DFT results

According to DFT (r2SCAN), AuBe5 in F-43m has a bulk modulus of 145 GPa.
According to r2SCAN+rVV10, K₂ReBr₄Cl₂ in C2/m, No. 12 has a Neel temperature of 10 K, a mean field temperature of 33 K, a Curie Weiss temperature of -87 K, a magnon bandwidth of 10 meV and a fastest magnon speed of 8.2 km/s.